rhombohedral Ag2Cu3 (space group R-3m, #166), keeping the Rh2Cu3 lattice
functional: PBEsol
electronic density of states near the Fermi level (within about 0.2 eV): 0.275 states/eV per atom
G_Hill: 61.91 GPa
isotropic Young's modulus in the Voigt–Reuss–Hill (VRH) scheme: 170.4 GPa
elastic stiffness constant C11: 346.9 GPa
elastic stiffness constant C12: 192.3 GPa
elastic stiffness constant C13: 160.7 GPa

tetragonal HfAu2 (space group I4/mmm, #139)
functional: LDA (VWN)
electronic density of states near the Fermi level (within about 0.2 eV): 0.486 states/eV per atom
average Fermi velocity: 3.033 10⁵ m/s

CrMo3 (space group Fm-3m), at 5 GPa
functional: WC
electronic density of states near the Fermi level (within about 0.2 eV): 0.607 states/eV per atom

tetragonal Ti4Al (space group I4/m, #87), keeping the Zr4Al lattice
functional: PBEsol
electronic density of states near the Fermi level (within about 0.2 eV): 1.491 states/eV per atom
spin polarization P close to the Fermi level: 8.02 %
largest atomic spin magnetic moment: 0.147 μB
ħω_p (directional average): 2.160 eV
Drude ħω_p (ab-plane component): 2.224 eV
unscreened plasma frequency along c: 2.025 eV

tetragonal Hf3Ti2N5 (110) (space group I4/mmm, #139), thickness t = 8.8 Å
functional: HSE06
remark: doubtful
electronic density of states near the Fermi level (within about 0.2 eV): 0.315 states/eV per atom

orthorhombic La2Sc2HfZrPt4 (space group C222, #21), shear strain of +2.25% between the [100] and [001] directions
functional: HSE06
electronic density of states near the Fermi level (within about 0.2 eV): 0.648 states/eV per atom
strain energy: 2.002 meV per atom
shear stress: 1.210 GPa

orthorhombic BaMg5Ga2 (space group Immm, #71)
functional: r2SCAN
electronic density of states near the Fermi level (within about 0.2 eV): 0.391 states/eV per atom

YAlC (space group Cmcm), (110) surface, 9.7 Å film
functional: r2SCAN
electronic density of states near the Fermi level (within about 0.2 eV): 0.491 states/eV per atom

monoclinic Zr2NiSn (space group P2_1/m, #11)
functional: HSE06
electronic density of states near the Fermi level (within about 0.2 eV): 0.628 states/eV per atom

TiCo (space group Pnma), (100) surface, 7.8 Å film
functional: HISS
electronic density of states near the Fermi level (within about 0.2 eV): 0.467 states/eV per atom

orthorhombic In2Au4AsBi (space group Fmmm, #69), keeping the In2Au4SbBi lattice
functional: HSE06
remark: doubtful: it relaxed to a cell whose proportions differ from the given one's by over 8%
electronic density of states near the Fermi level (within about 0.2 eV): 0.343 states/eV per atom

D03 Cu3Sn, at 4 gigapascals
functional: PBEsol+D3(BJ)
electronic density of states near the Fermi level (within about 0.2 eV): 0.201 states/eV per atom
average Fermi velocity: 12.96 10⁵ m/s

orthorhombic FeCoB2 (space group Amm2, #38), +3% biaxial strain parallel to (100), zero out-of-plane strain
functional: LDA
electronic density of states near the Fermi level (within about 0.2 eV): 0.686 states/eV per atom
average Fermi velocity: 2.021 10⁵ m/s
spin polarization P close to the Fermi level: -38.38 %
largest atomic spin magnetic moment: 1.251 μB

VRu2Zn (space group P4/mmm), at 4 GPa
functional: r²SCAN+SOC
electronic density of states near the Fermi level (within about 0.2 eV): 0.630 states/eV per atom
average Fermi velocity: 3.674 10⁵ m/s

tetragonal NdInOSe2 (space group P4/nmm, #129)
functional: PBEsol
electronic density of states near the Fermi level (within about 0.2 eV): 1.310 states/eV per atom
spin polarization P close to the Fermi level: 90.33 %
largest atomic spin magnetic moment: 2.835 μB

cubic CrMn2Ni (space group Fm-3m, #225), +2.4% equibiaxial strain in (001)
functional: PBEsol
remark: doubtful
electronic density of states near the Fermi level (within about 0.2 eV): 1.090 states/eV per atom
average Fermi velocity: 2.089 10⁵ m/s
spin polarization P close to the Fermi level: -54.25 %
largest atomic spin magnetic moment: 2.489 μB
strain energy: 5.779 meV per atom
avg. in-plane stress (+ = tension): 3.968 GPa